DFT results

formula & symmetry & method & remark & result \\
\hline
Zr$_{3}$NbRu & R3m, No. 160 & PBEsol & - & unit cell volume (hexagonal axes, 15 atoms) 282.7 Å³ \\
La$_{2}$Zn$_{3}$Al$_{6}$ & P$\bar{6}$2m, No. 189 & r2SCAN+SOC & - & unit-cell volume 222.0 Å³; number of formula units Z 1; volume per atom 20.18 Å³ \\
Mg$_{2}$PCl & P3m1, No. 156 & PET-MAD-S 1.6 (machine-learned potential) & - & unit-cell volume 85.94 Å³; number of atoms in the cell 4; volume per atom 21.48 Å³ \\
ZrRu$_{5}$Si$_{4}$ & P4/mmm, No. 123 & LDA & - & volume of the conventional unit cell 129.8 Å³; number of atoms in the cell 10 \\
SrThF$_{6}$ & Fm$\bar{3}$m, No. 225 & r2SCAN+D3(BJ) & - & unit cell volume 802.8 Å³; number of atoms in the cell 32; volume per atom 25.09 Å³ \\
orthorhombic GeS & Pnma & rev-vdW-DF2 & - & conventional cell volume (8 atoms) 166.6 Å³ \\
MnAg & Pm$\bar{3}$m, No. 221 & RPBE & not the ground state & cell volume V 34.95 Å³; number of atoms in the cell 2; volume per atom 17.47 Å³ \\
Sn5Ge7Si4 & P3m1 & PBEsol & - & cell volume V 407.4 Å³; number of formula units Z 1 \\
ZrTe$_{5}$ (zirconium pentatelluride) & Cmcm, No. 63 & r2SCAN+D4 & - & unit cell volume 825.1 Å³; number of atoms in the cell 24 \\
HgAsP & R3m, No. 160 & LDA & - & conventional cell volume (hexagonal axes, 9 atoms) 198.6 Å³ \\
LaPdPtGa & P$\bar{6}$m2, No. 187 & r²SCAN & - & unit cell volume 165.1 Å³; number of formula units Z 2; volume per atom 20.64 Å³ \\
BaCr$_{2}$As$_{2}$ & I4/mmm, No. 139 & PBE & - & conventional cell volume 216.2 Å³; number of atoms in the cell 10; volume per atom 21.62 Å³ \\